According to rVV10, NiPSe3 [C2/m] (remark: not the ground state) has a unit cell volume (20 atoms) of 440.3 Å³.